Simulation summary

Lu2Ni3Si5 in Ibam | DFT (r2SCAN) | permittivity at 633 nm (ε1): 4.0 | permittivity at 633 nm (ε2): 18
TlMnVBr6 in P312, neutral V interstitial, 27-atom cell, from the pure elements | DFT (r2SCAN) (remark: doubtful: the run may have ended in a false, metastable or unconverged electronic or spin state) | defect formation energy: -1.0 eV
Al1 Co1 Ta4 in P4/mcc | DFT (r2SCAN) | reflectance (450 nm): 53 % | reflectance (550 nm): 53 % | reflectance (633 nm): 56 % | reflectance (650 nm): 56 %
In1 La1 Pd1 in Pnma | DFT (r2SCAN) | resistivity times mean free path along worst axis: 31.0 ×10⁻¹⁶ Ω m²
W67B33 glass (at.%) | DFT (r2SCAN) (remark: a learned potential made the glass; this method failed its lab check) | total thermal conductivity (600 K): 9.50 W/(m K)
S in Cmme, pressure: 4 GPa | r2SCAN+D3(BJ) | lowest optical phonon at the zone centre (negative if imaginary): 101.0 cm⁻¹
Cu2 O3 Si1 in Cmc2_1 | DFT (r2SCAN) | elastic constant (C11): 253 GPa | elastic constant (C12): 102 GPa | elastic constant (C13): 24.1 GPa | elastic constant (C22): 99.7 GPa | elastic constant (C23): 21.1 GPa | elastic constant (C33): 75.9 GPa
Ir4 Si10 Y5 in P4/mbm | DFT (r2SCAN) | root-mean-square Fermi velocity: 3.96 10⁵ m/s | plasma frequency along a: 2.02 eV | plasma frequency along b: 2.02 eV | plasma frequency along c: 4.07 eV
Co3 Hf2 Ru1 in R-3m | DFT (r2SCAN) | unscreened plasma energy of free electrons: 3.75 eV | least unscreened plasma energy over polarisations: 3.65 eV | lowest plasmon: 16.72 eV | sunlight absorbed by an opaque piece: 37 % | daylight through a 10 nm film: 14 % | width of hyperbolic range: 0.00 eV
La5 N1 O2 S4 in C2/m, vacant S site (Va_S), 4i site at (0.34, 0, 0.76), under the growth conditions most favorable for the defect | r2SCAN with HSE06 band edges (remark: further charges may be stable) | formation energy with Fermi level at valence band top (charge +2): -2.27 eV | formation energy with Fermi level at valence band top (charge 0): 1.31 eV
orthorhombic EuNbO3 | DFT (r2SCAN) | resistivity times mean free path along worst axis: 15.0 ×10⁻¹⁶ Ω m² | spin polarisation of current: -21 %
BaCa2P2 in P-3m1 | hybrid DFT (HSE06) | calculated band gap: 2.2 eV
sinoite (Si2ON2), Zn at the Si position (Zn_Si) | r2SCAN with HSE06 band edges | zero phonon line (electron capture at charge -1): 4.03 eV | relaxation energy (electron capture at charge -1): 0.87 eV | mean phonon energy (electron capture at charge -1): 99 meV | lower bound on the Huang Rhys factor (electron capture at charge -1): 8.8 | classical barrier to nonradiative capture (electron capture at charge -1): 2.86 eV | emission peak if radiative (electron capture at charge -1): 3.16 eV
Ce1 I4 Sr1 in C2/c | hybrid DFT (HSE06) | calculated band gap: 0.9 eV
Ca2 Ir12 Si7 in P-6 | DFT (r2SCAN) | energy of formation: -0.8 eV per atom
film of Pt(100) on Bi4Si3O12(100) | r2SCAN+rVV10 (remark: this method failed a lab check: work of separation) | work of separation: 1.52 J/m²